Computed values

Q: What does r2SCAN give for Ir5Sc2Si2B (P4/mbm, tetragonal)?
A: The cell volume is 286.8 Å³, the number of formula units Z is 2 and the volume per atom is 14.34 Å³.

Q: What does PBEsol give for Sn4Pt (Ccce, orthorhombic)?
A: The unit cell volume (20 atoms) is 467.8 Å³.